We ran DFT (r2SCAN) on LaYCu2O4 (space group P2/m) (remark: doubtful: the cell and its end members may not have kept one structure) and found that its mixing enthalpy with respect to R-3m LaCuO2 and R-3m YCuO2 is 16.07 meV/atom.